First-principles data

monoclinic PbO$_2$ [C2/m], conduction electrons; HSE06 with spin–orbit coupling; maximum PF/τ at 300 K 1.8 ×10¹⁰ W/(m K² s); maximum PF/τ at 600 K 4.9 ×10¹⁰ W/(m K² s); maximum PF/τ at 900 K 8.9 ×10¹⁰ W/(m K² s)
K3BP2 [C2/c], electrons; HSE06 with spin–orbit coupling; maximum PF/τ at 300 K 13 ×10¹⁰ W/(m K² s); maximum PF/τ at 600 K 32 ×10¹⁰ W/(m K² s)
rhombohedral RbIn$_3$Cr$_2$O$_8$(OH)$_6$ [R$\bar{3}$m], valence-band holes; r²SCAN with spin–orbit coupling; maximum PF/τ at 300 K 8.0 ×10¹⁰ W/(m K² s); maximum PF/τ at 600 K 12 ×10¹⁰ W/(m K² s); maximum PF/τ at 900 K 14 ×10¹⁰ W/(m K² s)
Ag3PO4 [I-42m], holes; HSE06 with spin–orbit coupling; maximum PF/τ at 300 K 19 ×10¹⁰ W/(m K² s); maximum PF/τ at 600 K 41 ×10¹⁰ W/(m K² s); maximum PF/τ at 900 K 52 ×10¹⁰ W/(m K² s)
monoclinic K$_3$MoO$_3$(PO$_4$) [C2/m], conduction electrons; r²SCAN with spin–orbit coupling (remark: The electrons are so heavy that they may hop rather than move in bands, which the calculation assumes); maximum PF/τ at 300 K 5.8 ×10¹⁰ W/(m K² s); maximum PF/τ at 600 K 5.9 ×10¹⁰ W/(m K² s); maximum PF/τ at 900 K 5.1 ×10¹⁰ W/(m K² s)
monoclinic Bi$_2$GeO$_5$ [C2/c], conduction electrons; r²SCAN with spin–orbit coupling; maximum PF/τ at 300 K 6.7 ×10¹⁰ W/(m K² s); maximum PF/τ at 600 K 10 ×10¹⁰ W/(m K² s)
orthorhombic Sr$_3$Al$_2$Si$_2$ [Immm], conduction electrons; r²SCAN with spin–orbit coupling (remark: The undoped crystal's own electrons and holes change the coefficient by 10 μV/K or more up to 10²¹ per cm³ at 300 K, up to 10²¹ at 600 K and up to 10²¹ at 900 K, and the second set's often at heavier doping and lower temperature too. Those values hang on the overlap, and on giving electrons and holes the same relaxation time. r2SCAN can close a real gap. HSE06 gives these bands no gap); maximum PF/τ at 300 K 0.036 ×10¹⁰ W/(m K² s); maximum PF/τ at 600 K 0.28 ×10¹⁰ W/(m K² s); maximum PF/τ at 900 K 0.84 ×10¹⁰ W/(m K² s)
cubic Cs$_2$MgFe(CN)$_6$ [Fm$\bar{3}$m], conduction electrons; r²SCAN with spin–orbit coupling; maximum PF/τ at 300 K 26 ×10¹⁰ W/(m K² s); maximum PF/τ at 600 K 46 ×10¹⁰ W/(m K² s); maximum PF/τ at 900 K 52 ×10¹⁰ W/(m K² s)